{"formula": "orthorhombic lanthanum(III) iodide", "sg": "No. 63", "case": "conduction electrons", "xc": "r²SCAN + SOC", "Seebeck coefficient α for a doping density of 1e+18/cm³ at 300 K [uV/K]": -539, "Seebeck coefficient α for a doping density of 1e+19/cm³ at 300 K [uV/K]": -342, "Seebeck coefficient α for a doping density of 1e+20/cm³ at 300 K [uV/K]": -157, "Seebeck coefficient α for a doping density of 1e+21/cm³ at 300 K [uV/K]": -27}
{"formula": "cubic MgS2", "sg": "No. 205", "case": "hole-type charge carriers", "xc": "HSE06 + SOC", "Seebeck coefficient α for a doping density of 1e+18/cm³ at 300 K [uV/K]": 649, "Seebeck coefficient α for a doping density of 1e+19/cm³ at 300 K [uV/K]": 451, "Seebeck coefficient α for a doping density of 1e+20/cm³ at 300 K [uV/K]": 255, "Seebeck coefficient α for a doping density of 1e+21/cm³ at 300 K [uV/K]": 81}
{"formula": "cubic Ta2Lu2O7", "sg": "No. 227", "case": "conduction electrons", "xc": "r²SCAN + SOC", "remark": "The undoped crystal's own electrons and holes change the coefficient by 10 μV/K or more up to 10²¹ per cm³ at 300 K, up to 10²¹ at 600 K and up to 10²¹ at 900 K, and the second set's often at heavier doping and lower temperature too. Those values, of which some even have their sign reversed, hang on the overlap, and on giving electrons and holes the same relaxation time. r2SCAN can close a real gap. HSE06 gives these bands no gap", "Seebeck coefficient α for a doping density of 1e+18/cm³ at 300 K [uV/K]": 23, "Seebeck coefficient α for a doping density of 1e+19/cm³ at 300 K [uV/K]": 23, "Seebeck coefficient α for a doping density of 1e+20/cm³ at 300 K [uV/K]": 20, "Seebeck coefficient α for a doping density of 1e+21/cm³ at 300 K [uV/K]": -40}
{"formula": "rhombohedral AlInAs2", "sg": "No. 160", "case": "hole-type charge carriers", "xc": "r²SCAN + SOC", "Seebeck coefficient α for a doping density of 1e+18/cm³ at 300 K [uV/K]": 375, "Seebeck coefficient α for a doping density of 1e+19/cm³ at 300 K [uV/K]": 202, "Seebeck coefficient α for a doping density of 1e+20/cm³ at 300 K [uV/K]": 102, "Seebeck coefficient α for a doping density of 1e+21/cm³ at 300 K [uV/K]": 36}
{"formula": "tetragonal Sn2ZnCdCu4S8", "sg": "No. 111", "case": "hole-type charge carriers", "xc": "HSE06 + SOC", "Seebeck coefficient α for a doping density of 1e+18/cm³ at 300 K [uV/K]": 594, "Seebeck coefficient α for a doping density of 1e+19/cm³ at 300 K [uV/K]": 397, "Seebeck coefficient α for a doping density of 1e+20/cm³ at 300 K [uV/K]": 208, "Seebeck coefficient α for a doping density of 1e+21/cm³ at 300 K [uV/K]": 59}
{"formula": "Sr2MgCrN4", "sg": "Pmmn", "case": "holes", "xc": "r²SCAN + SOC", "remark": "The undoped crystal's own electrons and holes change the coefficient by 10 μV/K or more up to 10¹⁸ per cm³ at 900 K, and the second set's often at heavier doping and lower temperature too. Those values hang on the gap, and on giving electrons and holes the same relaxation time. r2SCAN usually makes a gap too narrow. HSE06 gives these bands a gap of 1.97 eV", "Seebeck coefficient α for a doping density of 1e+18/cm³ at 300 K [uV/K]": 608, "Seebeck coefficient α for a doping density of 1e+19/cm³ at 300 K [uV/K]": 411, "Seebeck coefficient α for a doping density of 1e+20/cm³ at 300 K [uV/K]": 229, "Seebeck coefficient α for a doping density of 1e+21/cm³ at 300 K [uV/K]": 93}
{"formula": "monoclinic NbSeBr3", "sg": "No. 13", "case": "conduction electrons", "xc": "HSE06 + SOC", "Seebeck coefficient α for a doping density of 1e+18/cm³ at 300 K [uV/K]": -584, "Seebeck coefficient α for a doping density of 1e+19/cm³ at 300 K [uV/K]": -388, "Seebeck coefficient α for a doping density of 1e+20/cm³ at 300 K [uV/K]": -204, "Seebeck coefficient α for a doping density of 1e+21/cm³ at 300 K [uV/K]": -64}
{"formula": "monoclinic holmium pentaphosphide", "sg": "No. 11", "case": "hole-type charge carriers", "xc": "hybrid DFT (HSE06)", "Seebeck coefficient α for a doping density of 1e+18/cm³ at 300 K [uV/K]": 446, "Seebeck coefficient α for a doping density of 1e+19/cm³ at 300 K [uV/K]": 254, "Seebeck coefficient α for a doping density of 1e+20/cm³ at 300 K [uV/K]": 98, "Seebeck coefficient α for a doping density of 1e+21/cm³ at 300 K [uV/K]": 50}
{"formula": "hexagonal AuLuGe", "sg": "No. 186", "case": "hole-type charge carriers", "xc": "r²SCAN + SOC", "remark": "The undoped crystal's own electrons and holes change the coefficient by 10 μV/K or more up to 10²⁰ per cm³ at 300 K, up to 10²⁰ at 600 K and up to 10²⁰ at 900 K, and the second set's often at heavier doping and lower temperature too. Those values, of which some even have their sign reversed, hang on the overlap, and on giving electrons and holes the same relaxation time. r2SCAN can close a real gap", "Seebeck coefficient α for a doping density of 1e+18/cm³ at 300 K [uV/K]": -45, "Seebeck coefficient α for a doping density of 1e+19/cm³ at 300 K [uV/K]": -44, "Seebeck coefficient α for a doping density of 1e+20/cm³ at 300 K [uV/K]": -27, "Seebeck coefficient α for a doping density of 1e+21/cm³ at 300 K [uV/K]": 17}
{"formula": "trigonal barium tetragermanate", "sg": "No. 150", "case": "conduction electrons", "xc": "r²SCAN + SOC", "Seebeck coefficient α for a doping density of 1e+18/cm³ at 300 K [uV/K]": -371, "Seebeck coefficient α for a doping density of 1e+19/cm³ at 300 K [uV/K]": -184, "Seebeck coefficient α for a doping density of 1e+20/cm³ at 300 K [uV/K]": -52}
{"formula": "orthorhombic GaLaCaO4", "sg": "No. 62", "case": "hole-type charge carriers", "xc": "HSE06 + SOC", "remark": "The holes are so heavy that they may hop rather than move in bands, which the calculation assumes", "Seebeck coefficient α for a doping density of 1e+18/cm³ at 300 K [uV/K]": 726, "Seebeck coefficient α for a doping density of 1e+19/cm³ at 300 K [uV/K]": 528, "Seebeck coefficient α for a doping density of 1e+20/cm³ at 300 K [uV/K]": 332, "Seebeck coefficient α for a doping density of 1e+21/cm³ at 300 K [uV/K]": 147}
{"formula": "tetragonal Ga4La3Cl", "sg": "No. 140", "case": "hole-type charge carriers", "xc": "HSE06 + SOC", "Seebeck coefficient α for a doping density of 1e+18/cm³ at 300 K [uV/K]": -4, "Seebeck coefficient α for a doping density of 1e+19/cm³ at 300 K [uV/K]": -4, "Seebeck coefficient α for a doping density of 1e+20/cm³ at 300 K [uV/K]": -4, "Seebeck coefficient α for a doping density of 1e+21/cm³ at 300 K [uV/K]": -2}